Calculated properties

Q: What does HSE06 + spin-orbit coupling give for negative charge carriers (e⁻) in SrZnO2 (strontium zincate) [No. 62]?
A: The thermopower at 900 K for a doping level of 1e+18 cm⁻³ is -500 uV/K, the thermopower at 900 K for a doping level of 1e+19 cm⁻³ is -305 uV/K and the thermopower at 900 K for a doping level of 1e+20 cm⁻³ is -131 uV/K.

Task: estimate the r²SCAN with HSE06 band edges result for a Sc interstitial (Sc_i) in Bi3O6Sc [No. 148] (remark: further charges may be stable).
Answer: trap level E_t − E_v (3+/+) 2.20 eV and trap depth E_c − E_t (3+/+) 1.26 eV

Q: What does DFT (r2SCAN) give for LiPr2(CN2)2F3 [C2/c] (at 300 K)?
A: The upper cut-off frequency enclosing 50% of the integrated spectral thermal conductivity κ(ω) for 100 nm grains is 64 cm^-1 and the upper cut-off frequency enclosing 90% of the integrated spectral thermal conductivity κ(ω) for 100 nm grains is 158 cm^-1.

Task: estimate the DFT (r2SCAN) result for BiPd14Y [No. 123].
Answer: DOS at the Fermi level 1.03 per eV per atom